Calculated properties

Task: estimate the G0W0@r2SCAN result for P1 Rb1 Se6 [Pca2₁, No. 29] (on the r2SCAN+rVV10 structure).
Answer: computed least direct gap 2.97 eV